DFT results

half-Heusler HfIrSb in F-43m
functional: a search for surface states (r2SCAN)
remark: may differ on a face or cut of like energy
calculated total extent of surface states into the band gap: 1.19 eV
calculated extension of filled surface states into the gap from the valence band edge: 0.25 eV
calculated band gap narrowing due to unoccupied surface states: 0.94 eV